{"formula": "AuPtHf₆", "sg": "Pm3̄", "xc": "r2SCAN meta-GGA", "CIELAB lightness L*": 86, "a* (CIELAB colour)": -4, "CIELAB b*": 6, "C*": 7}
{"formula": "uranium trisilicide (USi₃)", "sg": "Pm3̄m", "xc": "r2SCAN meta-GGA", "CIELAB lightness L*": 81, "a* (CIELAB colour)": 0.00, "CIELAB b*": 2, "C*": 2}
{"formula": "Zn₅Cu", "sg": "Pmma", "xc": "r2SCAN meta-GGA", "CIELAB lightness L*": 87, "a* (CIELAB colour)": -1, "CIELAB b*": -3, "C*": 3}
{"formula": "GaCu₁₁La", "sg": "C2/m", "xc": "r2SCAN meta-GGA", "CIELAB lightness L*": 83, "a* (CIELAB colour)": 5, "CIELAB b*": 6, "C*": 8}
{"formula": "Cu4Zn2Ga3", "sg": "C2/m", "xc": "r2SCAN meta-GGA", "CIELAB lightness L*": 85, "a* (CIELAB colour)": 0.00, "CIELAB b*": 3, "C*": 3}
{"formula": "InIr₂Sc₃", "sg": "P4/mmm", "xc": "r2SCAN meta-GGA", "CIELAB lightness L*": 75, "a* (CIELAB colour)": 4, "CIELAB b*": 7, "C*": 9}
{"formula": "PtZn2", "sg": "Cmcm", "xc": "r2SCAN meta-GGA", "CIELAB lightness L*": 82, "a* (CIELAB colour)": 0.00, "CIELAB b*": 7, "C*": 7}
{"formula": "Ga₂Ru₄MgSc", "sg": "P4/mmm", "xc": "r2SCAN meta-GGA", "CIELAB lightness L*": 68, "a* (CIELAB colour)": 5, "CIELAB b*": -4, "C*": 6}
{"formula": "ZnCu₆O₈", "sg": "Fm3̄m", "xc": "r2SCAN meta-GGA", "CIELAB lightness L*": 60, "a* (CIELAB colour)": -2, "CIELAB b*": -5, "C*": 6}
{"formula": "Zn₃Co₅", "sg": "Cmmm", "xc": "r2SCAN meta-GGA", "CIELAB lightness L*": 83, "a* (CIELAB colour)": 1, "CIELAB b*": 4, "C*": 4}
{"formula": "ZnCo₂Ti", "sg": "Fm3̄m", "xc": "r2SCAN meta-GGA", "CIELAB lightness L*": 77, "a* (CIELAB colour)": 0.00, "CIELAB b*": -3, "C*": 3}
{"formula": "InLa₅S₄", "sg": "I4/m", "xc": "r2SCAN+rVV10", "CIELAB lightness L*": 66, "a* (CIELAB colour)": 1, "CIELAB b*": 7, "C*": 7}